Calculated properties

AuAgHg2 (space group Pmm2, no. 25) was studied in MACE-MPA-0 (machine-learned potential), where its unit cell volume (Z = 1) equals 80.98 Å³. Within r2SCAN meta-GGA, Ca8CdPd3 (space group P422, no. 89) is found to have a unit cell volume of 346.9 Å³ and a number of formula units Z of 1. Mn6PtNiN2 (space group P4/mmm) was studied in PET-OMat-S (machine-learned potential), where its unit cell volume equals 118.0 Å³ and its number of formula units Z equals 1. Ta5W3 (space group R32) was studied in EAM (force field), where its unit cell volume (hexagonal axes) equals 418.8 Å³ and its number of atoms in the cell equals 24. CdSn3S4 (space group R-3m, no. 166) was studied in r2SCAN meta-GGA, where its unit cell volume (hexagonal axes, 48 atoms) equals 1129 Å³. Sc5RhAu4 (space group P4/mmm, no. 123) was studied in r2SCAN meta-GGA, where its unit cell volume equals 188.2 Å³ and its number of atoms in the cell equals 10. Ba2GaSbO6 (space group P4/mmm, no. 123) was studied in optB88-vdW, where its unit cell volume equals 137.1 Å³, its number of atoms in the cell equals 10 and its volume per atom equals 13.71 Å³. Ir3CuAl4 (space group P4/mmm, no. 123) was studied in r2SCAN meta-GGA, where its unit cell volume equals 106.3 Å³, its number of atoms in the cell equals 8 and its volume per atom equals 13.29 Å³. Within r²SCAN+U, KMoP2O7 (space group P21/c, no. 14) is found to have a unit cell volume of 622.2 Å³ and a number of atoms in the cell of 44. CaCl2-type CaBr2 (space group Pnnm, no. 58) was studied in r2SCAN meta-GGA, where its unit cell volume (Z = 2) equals 197.9 Å³. Cs3As (space group P63cm, no. 185) was studied in HSE06+D3, where its unit cell volume equals 1038 Å³, its number of formula units Z equals 6 and its volume per atom equals 43.24 Å³. Within r2SCAN meta-GGA, zircon-type ScAsO4 (space group I41/amd, no. 141) is found to have a unit cell volume of 276.7 Å³ and a number of atoms in the cell of 24.